compound	symmetry	functional	result
tetragonal ZrFe4P2	P42/mnm, No. 136	DFT-r2SCAN	4d-projected electron count per Zr site in the occupied bands 3.3; band center ε_4d − EF of occupied Zr states -3.00 eV; 3d-projected electron count per Fe site in the occupied bands 6.8; band center ε_3d − EF of occupied Fe states -2.73 eV; 3p-projected electron count per P site in the occupied bands 3.9; band center ε_3p − EF of occupied P states -5.27 eV
Hf3Ni7Si4	C2/m	DFT-r2SCAN	5d-projected electron count per Hf site in the occupied bands 3.2; band center ε_5d − EF of occupied Hf states -3.01 eV; 3d-projected electron count per Ni site in the occupied bands 8.8; band center ε_3d − EF of occupied Ni states -2.47 eV; 3p-projected electron count per Si site in the occupied bands 3.2; band center ε_3p − EF of occupied Si states -4.09 eV
NiZr2Se4	Cm	DFT-r2SCAN	3d-projected electron count per Ni site in the occupied bands 8.9; band center ε_3d − EF of occupied Ni states -1.87 eV; 4d-projected electron count per Zr site in the occupied bands 2.8; 4p-projected electron count per Se site in the occupied bands 4.5; band center ε_4p − EF of occupied Se states -3.92 eV
ZrCu	Pm-3m	DFT-r2SCAN	4d-projected electron count per Zr site in the occupied bands 3.2; band center ε_4d − EF of occupied Zr states -1.99 eV; 3d-projected electron count per Cu site in the occupied bands 9.6; band center ε_3d − EF of occupied Cu states -3.34 eV